DFT results

BLYP run on Ta2Ti2Ru [I4/mmm] finished: unit cell volume (Z = 2) = 173.4 Å³
r²SCAN run on SrThNi4Ge2As2 [P4/mmm, #123] finished: unit cell volume = 174.0 Å³, number of formula units Z = 1
r²SCAN+rVV10 run on CsCeSnSe3 [P21/m, #11] finished: unit cell volume = 435.6 Å³, number of formula units Z = 2
PET-MAD-S 1.6 (machine-learned potential) run on HfTa2W3 [Amm2, #38] finished: unit cell volume (12 atoms) = 208.1 Å³
r²SCAN run on PbHg3STe3 [Pmm2, #25] finished: unit cell volume = 284.5 Å³, number of atoms in the cell = 8
r²SCAN run on Ac2SF4 [R-3m] finished: unit cell volume (hexagonal axes) = 374.0 Å³, number of atoms in the cell = 21
vdW-DF run on cadmium oxide [Fm-3m, #225] finished: unit cell volume (Z = 4) = 113.5 Å³, volume per atom = 14.19 Å³
Stillinger-Weber (force field) run on Cd3Zn3SeTe5 [P3m1] finished: unit cell volume (12 atoms) = 359.9 Å³
rVV10 run on 1T-Sc2CCl2 [P-3m1] finished: unit cell volume (5 atoms) = 91.40 Å³
SevenNet-l3i5 (machine-learned potential) run on Ba2Mg2P2O [I4/mmm, #139] finished: unit cell volume = 322.6 Å³, number of atoms in the cell = 14
PBE run on Tb3V2Ge3 [Cmcm, #63] finished: unit cell volume (32 atoms) = 669.8 Å³, volume per atom = 20.93 Å³
PBEsol run on V3CuAg [Fmm2, #42] (remark: doubtful: it relaxed to a cell whose proportions differ from the given one's by over 8%) finished: unit cell volume = 267.6 Å³, number of atoms in the cell = 20, volume per atom = 13.38 Å³